Calculated properties

Within DFT (r2SCAN), Sr2Se3 [P-1] (remark: doubtful) is found to have a harmonic average of the effective mass of holes over crystal directions of 0.870 m_e.
CsRb2InBr2Cl2 [P2/m] was studied in hybrid DFT (HSE06) (remark: doubtful), where its harmonic average of the effective mass of holes over crystal directions equals 2.216 m_e.
β-PbO (ε = +1.6% along [001], all other strain components zero) was studied in rev-vdW-DF2 (remark: doubtful), where its harmonic average of the effective mass of holes over crystal directions equals 2.107 m_e.
Sn3Br2I4 [P-3m1] was studied in GLLB-SC, where its harmonic average of the effective mass of holes over crystal directions equals 3.216 m_e.
Within rVV10+SOC, NdHI2 [R3m] (remark: not the ground state; doubtful) is found to have a harmonic average of the effective mass of holes over crystal directions of 5.849 m_e.
N [C2/m] was studied in HLE16 (remark: doubtful), where its harmonic average of the effective mass of holes over crystal directions equals 8.114 m_e.
Pb2HfS4 [Pbam] was studied in mBEEF (remark: doubtful), where its harmonic average of the effective mass of holes over crystal directions equals 0.554 m_e.
Within rVV10, C10H10Cl4N2Pt [C2/m] (at 3 GPa) (remark: doubtful) is found to have a harmonic average of the effective mass of holes over crystal directions of 3.944 m_e.
A sheet of AgCrO3F [C2/m] (2 layers) was studied in rVV10, where its harmonic average of the effective mass of holes over crystal directions equals 2.463 m_e.
AgCdVSO3 [P1] was studied in TASK, where its harmonic average of the effective mass of holes over crystal directions equals 1.609 m_e.
Pb2GeBr6 [R-3m] was studied in r²SCAN+rVV10, where its harmonic average of the effective mass of holes over crystal directions equals 1.775 m_e, its isotropic shear modulus μ (Hill approximation) equals 8.04 GPa, its Young's modulus E in the Hill approximation equals 20.80 GPa, its elastic stiffness constant C11 equals 34.33 GPa and its elastic stiffness constant C12 equals 12.05 GPa.
Within rev-vdW-DF2, ordered Zr0.5Ti0.5SeHBr [R3m] (superlattice, 2/2 stacking) is found to have a harmonic average of the effective mass of holes over crystal directions of 1.479 m_e.
Within GAM, KAg2PO3S [Cm] is found to have a harmonic average of the effective mass of holes over crystal directions of 1.682 m_e.
Within DFT (LDA), Pb3ZnSe2Te2 [Amm2] is found to have a harmonic average of the effective mass of holes over crystal directions of 0.406 m_e, an isotropic shear modulus μ (Hill approximation) of 19.37 GPa, a Young's modulus E in the Hill approximation of 50.39 GPa, an isotropic Poisson ratio (VRH) of 0.301, a polycrystalline longitudinal sound velocity of 2.932 km s⁻¹ and an isotropic aggregate VS of 1.565 km s⁻¹.
ordered AgAlS1.5Te0.5 [C2] (+1.6% strain applied along the [001] axis) was studied in MS-PBEl (remark: doubtful), where its harmonic average of the effective mass of holes over crystal directions equals 1.310 m_e.
Sr2BiSbO2Te3 [Cm] was studied in r²SCAN+rVV10 (remark: doubtful), where its harmonic average of the effective mass of holes over crystal directions equals 0.374 m_e.
HgN2 [C2/m] was studied in DFT (r2SCAN), where its harmonic average of the effective mass of holes over crystal directions equals 0.534 m_e.
AgMn2TlTe4 [I-42m] was studied in DFT (r2SCAN), where its harmonic average of the effective mass of holes over crystal directions equals 0.417 m_e and its largest atomic spin magnetic moment equals 4.436 Bohr magnetons.
ordered Hg0.4Mg0.6S0.8Se0.2 [R3m] (in the unit cell of Pb2Mg3S4Se) was studied in EV93, where its harmonic average of the effective mass of holes over crystal directions equals 0.450 m_e.
Within SCAN+rVV10, Sn3Te2I2 [C2/m] is found to have a harmonic average of the effective mass of holes over crystal directions of 0.125 m_e.
CsMg2Cd2P3 [R-3m] was studied in DFT (r2SCAN), where its harmonic average of the effective mass of holes over crystal directions equals 0.198 m_e.
C2H10N2OTe3W [P2_1/c] was studied in rSCAN, where its harmonic average of the effective mass of holes over crystal directions equals 1.184 m_e.
Within hybrid DFT (HSE06), double perovskite Sr2AlNbO6 (+3.6% strain applied along the [111] axis) (remark: doubtful: the result may have an error that comes from the set-up or the analysis) is found to have a harmonic average of the effective mass of holes over crystal directions of 1.154 m_e.